DFT results

1. In (space group Im-3m): GGA-PBE volume of the unit cell 55.41 Å³, number of atoms in the cell 2, volume per atom 27.70 Å³
2. Ni5Ge (space group P-1): GGA-PBEsol volume of the unit cell 64.45 Å³, number of formula units Z 1
3. Zn7S4TeSe2 (space group Cm): r2SCAN meta-GGA cell volume V 604.9 Å³, number of formula units Z 2
4. Tm2Zr2O5Te2 (space group I4/mmm): r²SCAN+rVV10 conventional cell volume (22 atoms) 425.7 Å³
5. InSeS (space group C2/m): rVV10 conventional cell volume (Z = 4) 293.7 Å³
6. CsNa3SiO4 (space group P-1): r2SCAN meta-GGA unit cell volume (18 atoms) 268.7 Å³
7. AlAsSiS (space group P3m1): rev-vdW-DF2 unit cell volume (Z = 1) 90.76 Å³
8. K3B6O10Br (space group R3m): PBE0 cell volume V (hexagonal axes) 793.8 Å³, number of formula units Z 3, volume per atom 13.23 Å³
9. Hf2ZrPd (space group P4/mmm): r2SCAN meta-GGA volume of the conventional unit cell 80.72 Å³, number of atoms in the cell 4
10. Sc6BeZnN2 (space group Fm-3m): r2SCAN meta-GGA volume of the conventional unit cell (40 atoms) 667.6 Å³
11. (NH4)2VO(P2O7) (space group P4bm): r²SCAN+U+rVV10 volume of the unit cell 388.5 Å³, number of atoms in the cell 42
12. Co4Ta2O9 (space group P-3c1): r2SCAN meta-GGA volume of the unit cell (Z = 2) 324.0 Å³